Simulation summary

According to r2SCAN with HSE06 band edges, IrGe on Ge(110) has an n-type barrier height of 0.696 eV and a p-type barrier height of -0.0434 eV.

According to r2SCAN+U, tetragonal Sr3FeO4F in No. 140 has a Pugh's ratio B/G of 1.80, a vl of 5.68 km s⁻¹, a speed of sound (transverse waves) of 3.21 km s⁻¹, an average sound velocity of 3.57 km s⁻¹, a Debye temperature (ΘD) of 435 K and a theoretical minimum κL of 1.1 W/mK.

According to DFT (r2SCAN), orthorhombic Fe-Al compound Fe2Al in No. 63 has an average QTAIM atomic volume of Fe of 14.7 Å3 and an average QTAIM atomic volume of Al of 7.9 Å3.

According to DFT (r2SCAN), LaMgPd in P-62m has a minimum magnesium–palladium bond distance d_min of 2.75 angstrom and a minimum lanthanum–palladium bond distance d_min of 3.12 angstrom.

At the r2SCAN+rVV10 with HSE06 band edges level, interstitial Se in BaB2Se4 in Cccm (in the growth that favours it most) shows a formation energy for EF in the middle of the band gap of 0.87 eV.

According to DFT (r2SCAN), monoclinic AgAlGe2O6 in No. 15 has an electron–LO-phonon coupling constant αe of 2.20, a polaron binding energy E_pol (electron) of 113 meV, an electron polaron mass of 0.63 m_e, a Fröhlich polaron coupling constant for holes of 6.80 and a ⟨ħω_LO⟩ of 50 meV.

According to hybrid DFT (HSE06), the yttrium–tantalum complex (YHf–TaHf) in ordered Hf0.5Zr0.5O2 in No. 7 (long-range-ordered alloy) (remark: shallow levels aren't counted) has a highest thermodynamically stable charge state of 1 e.

At the r2SCAN+rVV10 with HSE06 band edges level, an InGaN2 (010) [wurtzite (10-10)]/SnNb2O6 (100) junction shows a ΔEv (InGaN2 relative to SnNb2O6) of 0.10 eV and a ΔEc (InGaN2 relative to SnNb2O6) of -0.79 eV.

According to DFT-PBEsol, rhombohedral FrYSe2 (francium yttrium selenide) in No. 166 (+1.6% uniaxial deformation along [11-20]) has a lowest ω_opt(Γ) (< 0 if imaginary) of 48.04 cm^-1.

At the mBEEF level, rhombohedral Mg-Rh-Pt-Au compound Mg4Rh2PtAu in No. 166 (remark: doubtful: it includes the strain energy of another functional's geometry) shows a formation enthalpy of -0.8 eV per atom.

At the DFT-PBEsol level, monoclinic Y3AgO6 (yttrium silver oxide) in No. 10 shows a CBM effective mass of 1.19 m_e.

According to DFT (r2SCAN), orthorhombic Mo-Al compound MoAl in No. 65 has an electronic density of states near the Fermi level (within about 0.2 eV) of 0.528 states/eV per atom, an average Fermi velocity of 7.030 10⁵ m/s, a Voigt–Reuss–Hill shear modulus of 89.17 GPa, an isotropic Young's modulus in the Voigt–Reuss–Hill (VRH) scheme of 231.5 GPa, a polycrystalline Poisson's ratio ν (Hill average) of 0.298 and a longitudinal sound velocity vl (polycrystalline) of 6.775 km s⁻¹.

According to DFT (r2SCAN), Y4PoTe3 in Pm-3m (remark: doubtful: the cell and its end members may not have kept one structure) has a ΔE_mix vs. Fm-3m YPo and Fm-3m YTe of 7.550 meV per atom.

According to DFT (r2SCAN), Mo2CoNi in Pmmm has an electronic density of states at the Fermi level N(EF) of 0.71 per eV per atom.

At the DFT (r2SCAN) level, BaErAgS3 in C2/m shows a F_vib(50 K) of 27 meV per atom, a F_vib(100 K) of 21 meV per atom, a F_vib(200 K) of -3 meV per atom, a F_vib(298 K) of -38 meV per atom, a F_vib(600 K) of -188 meV per atom and a F_vib(1000 K) of -446 meV per atom.

At the DFT (r2SCAN) level, orthorhombic CrSi2 (chromium silicide) in No. 70 shows a directionally averaged high-frequency permittivity of 29.70. As measured, CrSi2 (P6222) has an electronic permittivity of 30.

At the r2SCAN with HSE06 band edges level, Zn vacancy in ZnAl2S4 in Fd-3m shows an E(+2/-1) - E_VBM of 0.98 eV, an E_CBM - E(+2/-1) of 2.45 eV, an E(-1/-2) - E_VBM of 1.06 eV and an E_CBM - E(-1/-2) of 2.37 eV.

According to r2SCAN+U, orthorhombic NiMnO3 (nickel manganese oxide) in No. 52 has a mass density of 5.26 g/cm3 and an energy above the convex hull of competing phases of 117 meV per atom.

At the SevenNet-0 (machine-learned potential) level, BaSrLaNbO6 in Cm shows a V/N of 16 Å³/atom.

According to DFT (r2SCAN), orthorhombic BaCuTe2O7 in No. 40 has a magnitude of the spin contribution to the copper magnetic moment in the presence of SOC of 0.67 Bohr magnetons.

At the hybrid DFT (HSE06) level, Si on N's site in Hf2N2S in P-3m1 (remark: further charges may be stable) shows an E(+3/+1) - E_VBM of 1.21 eV, an E_CBM - E(+3/+1) of 0.55 eV, an E(+1/0) - E_VBM of 1.55 eV, an E_CBM - E(+1/0) of 0.21 eV, an E(0/-1) - E_VBM of 1.65 eV and an E_CBM - E(0/-1) of 0.11 eV.

At the r2SCAN+U and HSE06 level, monoclinic Cu2CoF6 (copper cobalt fluoride) in No. 12 shows a total (electronic + ionic) dielectric constant of 8.

At the DFT (r2SCAN) level, orthorhombic AgNbO3 (silver niobium oxide) in No. 63 (remark: has imaginary modes) shows an electronic dielectric constant of 7.22, a refractive index of 2.69, a double refraction of 0.016, a R (below Eg) of 0.209, a high-frequency polarizability α∞ of 9.75 Å³ per formula unit and an ωLO,max of 760 cm^-1.

At the GFN1-xTB (tight binding) level, orthorhombic ordered Ge0.25Si0.75 in No. 67 shows a V/N of 24 Å³/atom.

According to r2SCAN+rVV10, cubic AlV2Te4 (aluminum vanadium telluride) in No. 227 has a PDOS(EF) of aluminum 3p orbitals per eV per atom of Al of 0.019, a PDOS(EF) of vanadium 3d orbitals per eV per atom of V of 0.82, a PDOS(EF) of tellurium 5s orbitals per eV per atom of Te of 0.004 and a PDOS(EF) of tellurium 5p orbitals per eV per atom of Te of 0.071.

At the PBE0 level, the sodium–lanthanum complex (NaCa–LaCa) in fluorite CaF2 shows an association energy (positive if bound) for (La_Ca-Na_Ca)^{+1} formed from La_Ca^{+1} + Na_Ca^{0} of 0.21 eV, an association energy (positive if bound) for (La_Ca-Na_Ca)^{0} formed from La_Ca^{+1} + Na_Ca^{-1} of 0.60 eV and an association energy (positive if bound) for (La_Ca-Na_Ca)^{-1} formed from La_Ca^{0} + Na_Ca^{-1} of 0.10 eV.

At the HSE06 with spin–orbit coupling level, Al0.625Ga0.375As0.25P0.75/GaP on GaP(110) shows a ΔEc (GaP relative to Al0.625Ga0.375As0.25P0.75) of 0.406 eV, a ΔEv (Al0.625Ga0.375As0.25P0.75 relative to GaP) of -0.113 eV, a calculated band gap Eg of Al0.625Ga0.375As0.25P0.75 of 1.925 eV and a calculated band gap Eg of GaP of 2.218 eV.

According to r2SCAN+U, Ni5SnO4(BO3)2 in Pnma has an energy above hull (E_hull) of 0.0 meV per atom, a mass density of 5.63 g/cm3 and a formation energy with SOC of -1.793 eV per atom.

According to DFT (r2SCAN), rhombohedral HgInPSe in No. 160 has a Voigt–Reuss–Hill shear modulus of 23.40 GPa, an isotropic Young's modulus in the Voigt–Reuss–Hill (VRH) scheme of 61.95 GPa, a C11 of 92.23 GPa, a C12 of 38.93 GPa and a C13 of 38.60 GPa.

According to hybrid DFT (HSE06), rhombohedral La6IrO12 (lanthanum iridium oxide) in No. 148 has a calculated electronic band gap of 2.3 eV.

According to hybrid DFT (HSE06), monoclinic RbLiPaTe4 (rubidium lithium protactinium telluride) in No. 11 has a calculated electronic band gap of 0.0 eV.

At the DFT (r2SCAN) level, La3Ni3Sn in P63/m shows an EFG Vzz (La) of -8.90 ×10²¹ V/m², a La-site field-gradient asymmetry parameter of 0.46, a La quadrupolar coupling constant CQ (absolute value) of 44.3 MHz, a position of the highest-frequency peak in the lanthanum NQR spectrum of 9.29 MHz, an EFG Vzz (Ni) of -2.89 ×10²¹ V/m² and a Ni-site field-gradient asymmetry parameter of 0.68.